scandium lanthanum bismuth oxide Sc4La3BiO12 (space group P1, #1), ε_biax = +2% in the (001) plane, all other strains zero | r²SCAN (remark: doubtful: two programs disagree under PBEsol) | energy relative to the unstrained cell 9.563 meV/atom
FeCoPtNi intermetallic (space group Pmmm, #47), ε_biax = +1% in the (001) plane, all other strains zero | PET-OMat-S (machine-learned potential) | energy relative to the unstrained cell 3.226 meV/atom | mean in-plane stress, positive in tension 4.063 GPa
barium tin oxide Ba6SnO8 (space group Fm-3m, #225), under biaxial strain of -1.5% in the (001) plane | PBEsol (remark: doubtful: two programs disagree under PBEsol) | energy relative to the unstrained cell 4.974 meV/atom
barium hafnium zirconium fluoride Ba2HfZrF12 (space group C222, #21), ε_biax = +1.5% in the (100) plane, all other strains zero | HSE06 (remark: doubtful: two programs disagree under PBEsol) | energy relative to the unstrained cell 3.090 meV/atom